Computed values

Calculations on monoclinic Sc$_6$Si$_2$SbSe$_3$ [C2/m] with r2SCAN meta-GGA yield an energy above hull of 40 meV/atom, a cohesive energy of 5.01 eV/atom, a states at Fermi level of 0.22 per eV per atom, an unenhanced Sommerfeld coefficient of 6.1 mJ/(mol K²), a density of 4.41 g/cm³ and a formation energy with spin-orbit coupling of -1.377 eV/atom. With r2SCAN+U, harmonic, we obtain for orthorhombic AlTiBO$_5$ [Pnnm] a ratio of the lowest phonon gap's upper edge to its lower (1 if there is no gap) by r2SCAN+U of 1.02, a zero-point energy by r2SCAN+U of 98.1 meV per atom and a vibrational entropy at 298 K by r2SCAN+U of 93.6 J/(mol K). With r2SCAN+rVV10, we obtain for Sb2S [P-3m1] an energy above hull of 66 meV/atom, a cohesive energy of 3.00 eV/atom, a states at Fermi level of 0.04 per eV per atom, an unenhanced Sommerfeld coefficient of 0.30 mJ/(mol K²), a density of 5.57 g/cm³ and a formation energy with spin-orbit coupling of -0.106 eV/atom. Calculations on orthorhombic Ca$_3$Ga$_2$Al$_9$ [Immm] with r2SCAN meta-GGA yield an energy above hull of 65 meV/atom, a cohesive energy of 3.40 eV/atom, a states at Fermi level of 0.32 per eV per atom, an unenhanced Sommerfeld coefficient of 10.5 mJ/(mol K²) and a density of 2.96 g/cm³. Calculations on hexagonal Hf$_6$CoSb$_2$ [P$\bar{6}$2m] (element: Co) with PBEsol, harmonic, at constant volume yield a harmonic heat capacity at 298 K by PBEsol of 216.9 J/(mol K). With r2SCAN meta-GGA, we obtain for tetragonal LaNiRhGaSb [P4/nmm] an energy above hull of 101 meV/atom, a cohesive energy of 4.69 eV/atom, a states at Fermi level of 0.60 per eV per atom, an unenhanced Sommerfeld coefficient of 7.05 mJ/(mol K²), a density of 8.48 g/cm³ and a formation energy with spin-orbit coupling of -0.807 eV/atom. With r2SCAN meta-GGA, we obtain for orthorhombic La$_6$MgGe$_2$ [Immm] an energy above hull of 60 meV/atom, a cohesive energy of 4.16 eV/atom, a states at Fermi level of 0.83 per eV per atom, an unenhanced Sommerfeld coefficient of 17.55 mJ/(mol K²) and a density of 5.69 g/cm³. With r2SCAN, harmonic, we obtain for Cu2Se [P43212] a ratio of the lowest phonon gap's upper edge to its lower (1 if there is no gap) by r2SCAN of 1.07, a zero-point energy by r2SCAN of 24.8 meV per atom and a vibrational entropy at 298 K by r2SCAN of 118.2 J/(mol K). In experiments on Cu2Se (α cubic, Fm-3m), the standard entropy is 133 J/(mol K). Calculations on Co6Al [R-3] (at 6 GPa) with PBEsol+DMFT yield an electronic heat capacity coefficient γ of 224.42 mJ/(mol K²). Calculations on rhombohedral CsAsF$_6$ [R$\bar{3}$] with r2SCAN meta-GGA yield an isochoric heat capacity (50 K) of 60.0 J/(mol K), an isochoric heat capacity (100 K) of 88.0 J/(mol K), an isochoric heat capacity (200 K) of 132.8 J/(mol K), an isochoric heat capacity (298 K) of 159.2 J/(mol K), an isochoric heat capacity (600 K) of 186.4 J/(mol K) and an isochoric heat capacity (1000 K) of 194.4 J/(mol K). Calculations on Ti6PtBi [Pm-3] with r2SCAN meta-GGA yield an energy above hull of 22 meV/atom, a cohesive energy of 4.93 eV/atom, a states at Fermi level of 0.69 per eV per atom, an unenhanced Sommerfeld coefficient of 12.96 mJ/(mol K²), a density of 8.41 g/cm³ and a formation energy with spin-orbit coupling of -0.408 eV/atom. Calculations on monoclinic Ni$_2$Mn$_3$O$_8$ [C2/m] with r2SCAN+U yield a vibrational entropy (50 K) of 5 J/(mol K), a vibrational entropy (100 K) of 31 J/(mol K), a vibrational entropy (200 K) of 110 J/(mol K), a vibrational entropy (298 K) of 190 J/(mol K), a vibrational entropy (600 K) of 377 J/(mol K) and a vibrational entropy (1000 K) of 533 J/(mol K). Calculations on monoclinic BaMn$_2$O(PO$_4$)$_2$ [C2] with r2SCAN+U yield a vibrational entropy (50 K) of 22 J/(mol K), a vibrational entropy (100 K) of 71 J/(mol K), a vibrational entropy (200 K) of 171 J/(mol K), a vibrational entropy (298 K) of 256 J/(mol K), a vibrational entropy (600 K) of 448 J/(mol K) and a vibrational entropy (1000 K) of 612 J/(mol K). Calculations on tetragonal RuPdPt$_{14}$ [P4/mmm] with r2SCAN meta-GGA yield an energy above hull of 4 meV/atom, a cohesive energy of 5.63 eV/atom, a states at Fermi level of 1.55 per eV per atom, an unenhanced Sommerfeld coefficient of 58.6 mJ/(mol K²), a density of 20.08 g/cm³ and a formation energy with spin-orbit coupling of -0.008 eV/atom. Calculations on a (110) surface slab of Fe$_4$PtNi (about 8 Å thick (on the ordered crystal's own axes), with Ru for the outermost Fe) with PBEsol+DMFT yield an electronic heat capacity coefficient γ of 64.14 mJ/(mol K²). Calculations on wurtzite HgTe [P63mc] with r2SCAN+rVV10 yield an energy above hull of 8 meV/atom, a cohesive energy of 1.78 eV/atom, a states at Fermi level of 0.004 per eV per atom, an unenhanced Sommerfeld coefficient of 0.02 mJ/(mol K²), a density of 7.84 g/cm³ and a formation energy with spin-orbit coupling of -0.170 eV/atom. Experimentally, HgTe (F-43m) has a cohesive energy of 295 kJ/mol (heats of formation), a density of 8.17 g/cm³ and a formation enthalpy of -7.6 kcal/mol (298 K).